Simulation summary

Formula; Space group; Case; Theory; Remark; Result
Cs2TlCd2Br7; I4/mmm, tetragonal; -; r²SCAN + SOC; -; r2SCAN+SOC band gap 2.09 eV
LaFe5As3; Cmcm; -; r2SCAN; -; magnetic moment 1.5 μB per atom
Sr2P3; Pnna, orthorhombic; -; r2SCAN; -; "plasma frequency ωp 2.86 eV; vF,rms 5.13 ×10⁵ m/s; resistivity–mean free path product (ρλ) 32.6 ×10⁻¹⁶ Ω m²; plasma frequency along the direction where it is lowest 0.76 eV; maximum plasma frequency 3.71 eV; resistivity scaling figure of merit ρλ for the best axis 20.6 ×10⁻¹⁶ Ω m²"
C3H4BN2Cl3; P-1, triclinic; missing H atom, site 2i at 0.45 0.73 0.86, in equilibrium with the phases into which the crystal would decompose; r²SCAN+rVV10 with HSE06 band edges; further charges may be stable; "charge-state +1 formation energy (EF at the VB maximum) 0.18 eV; charge-state 0 formation energy (EF at the VB maximum) 2.22 eV; charge-state -1 formation energy (EF at the VB maximum) 4.91 eV"